Calculated properties

[PBE+SOC] 4H-Ag [P63/mmc], started as P63/mmc: density of states within about 0.2 eV of the Fermi energy = 0.268 states/eV per atom
[PBE] Ga₂Y [P6/mmm, #191], (0001) in-plane biaxial strain of +3.6%, no out-of-plane cell relaxation: density of states within about 0.2 eV of the Fermi energy = 0.513 states/eV per atom, average band velocity magnitude at E_F = 5.619 10⁵ m/s
[LDA] AlNTi₂ MAX phase, +1% biaxial strain parallel to (0001): density of states within about 0.2 eV of the Fermi energy = 0.472 states/eV per atom, elastic strain energy = 2.701 meV/atom, mean in-plane stress σ_∥ (positive = tensile) = 3.469 GPa
[PBEsol] IrLi [P-6m2, #187], (11-20) face, 6.6 Å thin film: density of states within about 0.2 eV of the Fermi energy = 0.976 states/eV per atom
[PBE] ScZrPt4 [F-43m]: density of states within about 0.2 eV of the Fermi energy = 0.691 states/eV per atom
[PW91] TaVCN [P-6m2]: density of states within about 0.2 eV of the Fermi energy = 0.483 states/eV per atom, average band velocity magnitude at E_F = 4.652 10⁵ m/s
[r²SCAN] AlCu₂Pt [Fm-3m, #225]: density of states within about 0.2 eV of the Fermi energy = 0.303 states/eV per atom, average band velocity magnitude at E_F = 10.76 10⁵ m/s, Drude plasma energy ħω_p averaged over directions = 8.460 eV, ρ × λ (directional average) = 7.454 10⁻¹⁶ Ω m²
[LDA] 3R-calcium disilicide [R-3m, #166], -1.2% axial strain in the [1-100] direction: density of states within about 0.2 eV of the Fermi energy = 0.244 states/eV per atom, average band velocity magnitude at E_F = 4.113 10⁵ m/s
[LDA] CrMnTe2 [P4/mmm], (110) surface, 8.6 Å film: density of states within about 0.2 eV of the Fermi energy = 0.555 states/eV per atom, spin polarisation of the electronic states near the Fermi level = 16.87 %, largest atomic spin magnetic moment = 4.455 Bohr magnetons
[LDA] Cu3Au-type Ag₃Au, keeping the Ag₃In lattice: density of states within about 0.2 eV of the Fermi energy = 0.266 states/eV per atom, average band velocity magnitude at E_F = 10.69 10⁵ m/s
[r²SCAN] MgSe₄Zn₃ [R-3m, #166] (remark: doubtful): density of states within about 0.2 eV of the Fermi energy = 0.054 states/eV per atom
[PBEsol+D3(BJ)] Ca₂N (calcium subnitride) [R-3m, #166]: density of states within about 0.2 eV of the Fermi energy = 0.296 states/eV per atom, average band velocity magnitude at E_F = 4.677 10⁵ m/s